Computed values

r2SCAN+D4 predicts that 1T-Sc2CCl2 (P-3m1) has a net moment of 0.00 μB per atom.

r2SCAN+rVV10 gives TlICl (P4/nmm, #129) a net moment of 0.00 μB per atom.